Simulation summary

At the r²SCAN level, Li3Np2TiS6 (C2/m) shows a sizes of spin moments (with spin-orbit coupling, Np) of 3.41 μB and a sizes of spin moments (with spin-orbit coupling, Ti) of 0.93 μB.

At the r2SCAN+rVV10 with HSE06 band edges level, a missing S atom (v<sub>S</sub>) in hexagonal tungsten molybdenum sulfide (W<sub>3</sub>MoS<sub>8</sub>) (P-6m2) (2h position, fractional coordinates 1/3, 2/3, 0.44, in the growth environment where the defect forms most easily) shows a formation energy with Fermi level at valence band top (charge 0) of 1.77 eV and a formation energy with Fermi level at valence band top (charge -1) of 2.67 eV.